HSE gives CoS (cobalt(II) sulfide) (F-43m) a unit cell volume (8 atoms) of 154.3 Å³.
r²SCAN predicts that BaPtSn (P2_13) has a unit cell volume (12 atoms) of 365.5 Å³.
GGA-PBE gives γ-copper(I) bromide a unit cell volume (Z = 4) of 187.5 Å³.
r²SCAN gives Sr3AlO (Pm-3m) a unit cell volume (5 atoms) of 138.2 Å³.
r²SCAN gives CsBr2F (P4mm) a unit cell volume of 134.8 Å³ and a number of atoms in the cell of 4.
r²SCAN predicts that DyPtAu (Pnma) has a unit cell volume of 243.5 Å³ and a number of atoms in the cell of 12.
LDA gives TaW4 (R-3m) a unit cell volume (hexagonal axes, 15 atoms) of 235.6 Å³.
r²SCAN gives Lu4SeS3 (Pm-3m) a unit cell volume of 159.8 Å³, a number of formula units Z of 1 and a volume per atom of 19.97 Å³.
GGA-PBEsol gives ordered Mo0.5W0.5O3 (P4mm) a unit cell volume (8 atoms) of 111.8 Å³.
HSE predicts that Zn2GeTe4 (I-42m) has a unit cell volume of 438.9 Å³ and a number of formula units Z of 2.
r²SCAN+rVV10 predicts that FrCl8 (C2/m) has a unit cell volume of 526.1 Å³ and a number of atoms in the cell of 18.
rev-vdW-DF2 predicts that Al2TeSe (P-6m2) has a unit cell volume of 226.0 Å³ and a number of formula units Z of 2.